First-principles data

[r²SCANh] RbHf6(CN2)2F21 in C2/m: cell volume (Z = 4) = 2142 Å³
[DFT (r2SCAN)] NaRbS in P4_2/mmc: cell volume = 195.3 Å³, number of formula units Z = 2
[PET-OMat-S+D3(BJ) (machine-learned potential)] Sc4S2TeSeCl4 in Cm: cell volume (Z = 2) = 582.0 Å³, volume per atom = 24.25 Å³
[DFT (r2SCAN)] CuZn5O6 in Cm: cell volume = 281.8 Å³, number of atoms in the cell = 24
[r²SCAN+U] Sr16Cu7TiO28 in P1: cell volume (52 atoms) = 729.0 Å³, volume per atom = 14.02 Å³
[hybrid DFT (HSE06)] CaLa2Li3 in P4/mmm: cell volume = 185.2 Å³, number of formula units Z = 1
[DFT (PBE)] InBP2 in P-4m2: cell volume = 72.29 Å³, number of atoms in the cell = 4
[hybrid DFT (HSE06)] InAl4As4Sb in I-4m2: cell volume = 502.4 Å³, number of formula units Z = 2
[r²SCAN+rVV10] BiPtTiO6 in C2: cell volume = 833.8 Å³, number of atoms in the cell = 72, volume per atom = 11.58 Å³
[DFT (r2SCAN)] ordered Cd0.2Hg0.6Mg0.2Se in Imm2: cell volume = 575.8 Å³, number of atoms in the cell = 20
[r²SCAN+rVV10] OsIn32As7P24 in P2: cell volume = 1674 Å³, number of atoms in the cell = 64, volume per atom = 26.15 Å³
[AM05] MoIr2Al in P4/mmm: cell volume = 55.57 Å³, number of formula units Z = 1
[DFT (r2SCAN)] Sc4GeAs2Se in P2/m: cell volume (Z = 1) = 165.0 Å³
[DFT (PBE)] Rb2LiBiCl6 in P4/mmm: cell volume (10 atoms) = 324.1 Å³
[DFT (r2SCAN)] NpMgPd6 in P4/mmm: cell volume = 131.0 Å³, number of atoms in the cell = 8
[DFT (PBE)] SrSiN2 in P4/nmm: cell volume (8 atoms) = 103.4 Å³